Calculated properties

1. tetragonal InAgGeTe₄ in I-4, n-type carriers: HSE06 + SOC thermopower at 900 K for a doping level of 1e+18 cm⁻³ -642 μV/K, thermopower at 900 K for a doping level of 1e+19 cm⁻³ -459 μV/K, thermopower at 900 K for a doping level of 1e+20 cm⁻³ -271 μV/K, thermopower at 900 K for a doping level of 1e+21 cm⁻³ -115 μV/K
2. Rb3NiF7 in P4/mbm: r²SCAN+U VB1–VB2 splitting 0.00 eV